Simulation summary

* Ag1 Ba1 Mg1 Pd1 (space group R3m): DFT (r2SCAN) bare intraband plasma frequency ħω_p 4.22 eV, minimum principal-axis bare plasma energy ħω_p,min 3.01 eV, energy of the lowest-lying plasmon 6.65 eV, quasi-static Q_LSPR (−ε_1/ε_2) at 633 nm 0.92, solar absorptance of an opaque sample 38 %, T_vis of a 10 nm film 50 %